DFT results

PET-OMAD-S (machine-learned potential) gives InGa2AlP4 (P-42m) a G_VRH of 38.35 GPa, a polycrystalline Young's modulus (Hill) of 98.47 GPa, a c11 of 108.6 GPa, a c12 of 58.43 GPa, a c13 of 59.23 GPa and a c33 of 112.4 GPa.
mBJ predicts that Sc2GaN3 (Immm) has a theoretical minimum direct band gap of 2.653 eV.
PBEsol+DMFT at 600 K with a fixed double counting, paramagnetic predicts that NiPd2Zn (P4/mmm) (double counting: fixed, kelvin: 600) has a band gap of the paramagnetic state from DMFT of 0.0 eV, a maximum persistent local moment μ_loc (one Cartesian component, paramagnetic DMFT) of 0.7 Bohr magnetons and a largest DMFT instantaneous local moment m_inst along the spin quantisation axis of 1.06 Bohr magnetons.
r2SCAN gives GdCuAu (Imm2) a volumetric mass density of 11.54 g/cm^3, a decomposition energy (negative if stable) of 38 meV per atom, an E_coh per atom of 4.34 eV/atom and a density of states at the Fermi level of 0.56 per eV per atom.